Task: estimate the DFT-PBEsol result for SrAl2ZrO6 in I-42m.
Answer: volume of the conventional unit cell 203.0 Å³ and number of formula units Z 2

Task: estimate the DFT (r2SCAN) result for Sr2CuO2ClBr in I4mm, #107.
Answer: volume of the conventional unit cell (Z = 2) 264.8 Å³

Q: What does DFT-PBEsol give for ScCrAs2 in R-3m, #166?
A: The volume of the conventional unit cell (hexagonal axes) is 210.7 Å³ and the number of formula units Z is 3.

Task: estimate the DFT (r2SCAN) result for TiFe2Zn in I4/mmm, #139.
Answer: volume of the conventional unit cell (Z = 2) 105.4 Å³

Q: What does SevenNet-0 (machine-learned potential) give for TaRu2Ni3Al4 in P4mm, #99?
A: The volume of the conventional unit cell (Z = 1) is 132.6 Å³.

Task: estimate the DFT (r2SCAN) result for Fe2RuB3 in R32, #155.
Answer: volume of the conventional unit cell (hexagonal axes) 157.7 Å³ and number of formula units Z 3

Q: What does r²SCAN+rVV10 give for Tl3MnCl5 in I4/mcm, #140?
A: The volume of the conventional unit cell (Z = 4) is 993.9 Å³ and the volume per atom is 27.61 Å³.

Task: estimate the DFT (r2SCAN) result for SrY2H4O2 in I4/mmm.
Answer: volume of the conventional unit cell (Z = 2) 252.5 Å³

Q: What does PET-OMat-S (machine-learned potential) give for VZrRuN3 in P-6, #174?
A: The volume of the conventional unit cell is 65.05 Å³ and the number of atoms in the cell is 6.

Q: What does r²SCAN+rVV10 give for YSc2Au3Sb4 in I-42d, #122?
A: The volume of the conventional unit cell (Z = 4) is 909.6 Å³ and the volume per atom is 22.74 Å³.

Task: estimate the r²SCAN+rVV10 result for tetrarooseveltite (BiAsO4).
Answer: volume of the conventional unit cell (24 atoms) 301.2 Å³

Task: estimate the r²SCAN+rVV10 result for Y10Ga3Te3 in P-62m, #189.
Answer: volume of the conventional unit cell (16 atoms) 422.7 Å³ and volume per atom 26.42 Å³

Task: estimate the r²SCAN+rVV10 result for tetragonal perovskite SrHfO3.
Answer: volume of the conventional unit cell 271.2 Å³, number of atoms in the cell 20 and volume per atom 13.56 Å³

Q: What does DFT (r2SCAN) give for AgAsO3 in P-1?
A: The volume of the conventional unit cell (Z = 6) is 438.0 Å³.

Task: estimate the DFT (r2SCAN) result for BaPb3Bi in R3m, #160.
Answer: volume of the conventional unit cell (hexagonal axes, 15 atoms) 580.6 Å³ and volume per atom 38.71 Å³

Task: estimate the PET-OMAD-S (machine-learned potential) result for SrZnBiH in P3m1.
Answer: volume of the conventional unit cell (Z = 1) 87.21 Å³